According to r²SCAN, CeMgAg [P-62m] has a unit cell volume of 230.3 Å³ and a number of formula units Z of 3.
At the r2SCAN+rVV10 level, CuIn3Sb2Te2 [Cm] shows a unit cell volume of 518.1 Å³ and a number of atoms in the cell of 16.
According to WC, CaCdO2 [P4/mmm] has a unit cell volume (4 atoms) of 57.20 Å³.
At the vdW-DF2 level, CsRbAl2S4 [C2] shows a unit cell volume of 500.1 Å³ and a number of formula units Z of 2.
At the PBEsol level, BGaAl2N4 [I-4] shows a unit cell volume of 150.0 Å³ and a number of formula units Z of 2.
At the r²SCAN level, KNaNi2H6 [P63/mmc] shows a unit cell volume (20 atoms) of 191.4 Å³.
At the r²SCAN level, BaTiF6 [R-3m] shows a unit cell volume (hexagonal axes) of 343.2 Å³ and a number of atoms in the cell of 24.
According to r²SCAN, ThMoTe2O9 [C2/c] has a unit cell volume of 1561 Å³, a number of formula units Z of 8 and a volume per atom of 15.01 Å³.
At the r2SCAN+rVV10 level, Sr2NiCu [P63/mmc] shows a unit cell volume (Z = 2) of 235.2 Å³.
According to MACE-MPA-0 (machine-learned potential), CaLa2SiO6 [R-3] has a unit cell volume (hexagonal axes, 30 atoms) of 377.4 Å³ and a volume per atom of 12.58 Å³.
According to LDA, gamma-triphosphorus pentanitride has a unit cell volume (16 atoms) of 145.6 Å³.
According to r2SCAN+U+rVV10, CoMnO4 [Pmc21] has a unit cell volume of 122.0 Å³ and a number of formula units Z of 2.
At the PBE level, η-AuSn4 [Ccce] shows a unit cell volume of 523.5 Å³, a number of formula units Z of 4 and a volume per atom of 26.17 Å³.
According to r²SCAN, Li3LaAs2 [P-3m1] has a unit cell volume (6 atoms) of 115.7 Å³.
At the PET-OMAD-S (machine-learned potential) level, HfGe [Fm-3m] shows a unit cell volume of 154.3 Å³ and a number of atoms in the cell of 8.
At the BEEF-vdW level, La3Ag2 [Fmmm] shows a unit cell volume (Z = 4) of 610.6 Å³ and a volume per atom of 30.53 Å³.